Computed values

crystal  space group  case  theory  remark  result
NbB(010) deposited on WC(10-10)  -  -  r2SCAN+rVV10  -  separation work 5.30 J/m^2; d_min (film–substrate) 2.03 Å; ΔΦ (film relative to the substrate) -1.31 eV
C11H8FN3O  Pc  -  r2SCAN+rVV10  -  energy above hull (E_hull) 279 meV per atom; crystal binding energy relative to isolated atoms 5.22 eV/atom; mass per unit volume 1.59 g/cc
Co2MnSn(100)  #225  outermost layer a half-occupied layer of Co, subsurface MnSn  DFT (r2SCAN)  -  E_vac − EF 4.00 eV
zinc-blende boron nitride  -  defect pair of a vacant nitrogen site and nitrogen-site oxygen  hybrid DFT (HSE06)  O_N–v_N can rearrange into a lower defect; at or just beyond a band edge in HSE06  charge-state transition level (3+/2+) referenced to the VBM -0.03 eV; charge-state transition level (3+/2+) under the CBM 5.82 eV
Zr2Fe3Si(10-11)  #194  -  DFT (r2SCAN)  -  E_vac − EF 3.43 eV
AuSe2Br6  P-1  -  r2SCAN+D3(BJ)  -  V/N 30.9 Å3/atom
TbAgSn  P63mc  -  DFT (r2SCAN)  -  N(EF) 0.12 per eV per atom
Ba2IrGa6  #164  -  DFT (r2SCAN)  elastically unstable  11 component of the elastic stiffness tensor in Voigt notation 18.8 GPa; 12 component of the elastic stiffness tensor in Voigt notation 39.3 GPa; 13 component of the elastic stiffness tensor in Voigt notation 31.7 GPa; 33 component of the elastic stiffness tensor in Voigt notation 85.4 GPa; 44 component of the elastic stiffness tensor in Voigt notation 30.6 GPa; 14 component of the elastic stiffness tensor in Voigt notation -7.1 GPa
C11H12O5S  P-1  -  r2SCAN+rVV10  -  11 component of the elastic stiffness tensor in Voigt notation 21.0 GPa; 12 component of the elastic stiffness tensor in Voigt notation 10.5 GPa; 13 component of the elastic stiffness tensor in Voigt notation 11.8 GPa; 22 component of the elastic stiffness tensor in Voigt notation 38.5 GPa; 23 component of the elastic stiffness tensor in Voigt notation 12.8 GPa; 33 component of the elastic stiffness tensor in Voigt notation 18.0 GPa
MnCo5  P-62m  -  DFT (r2SCAN)  -  magnetization 2.16 T; spin polarization P at the Fermi energy -60 %
Ti3PdZn2  #99  -  DFT (r2SCAN)  -  E_f -0.35 eV/atom
ZrNi2B2  #139  -  MACE-MPA-0 (machine-learned potential)  -  largest normal-mode wavenumber at the simulation cell's Brillouin-zone center 474.6 1/cm